First-principles data

## antimony(III) sulfide (Sb2S3) (R-3m, no. 166)
LDA results
volume of the unit cell (hexagonal axes, 15 atoms): 341.2 Å³

## AlInN2 (P4/mmm)
PET-MAD-S 1.6 (machine-learned potential) results
volume of the unit cell: 42.51 Å³
number of atoms in the cell: 4

## SrMn(CO3)2 (R-3c, no. 167)
r²SCAN+U results
volume of the unit cell (hexagonal axes, Z = 6): 730.2 Å³

## NaZn4Sb3 (P63/mmc, no. 194)
r²SCAN+rVV10 results
volume of the unit cell (16 atoms): 388.2 Å³

## Ti2CO (P-3m1, no. 164)
PBEsol results
volume of the unit cell: 116.9 Å³
number of atoms in the cell: 12

## Zr2B (P63/mmc)
r2SCAN results
volume of the unit cell (Z = 4): 204.5 Å³
volume per atom: 17.04 Å³

## niobium subcarbide (Nb2C) (P-3m1, no. 164)
LDA results
volume of the unit cell: 40.85 Å³
number of atoms in the cell: 3

## GaAl2P2As (Cm, no. 8)
r2SCAN results
volume of the unit cell (Z = 4): 509.2 Å³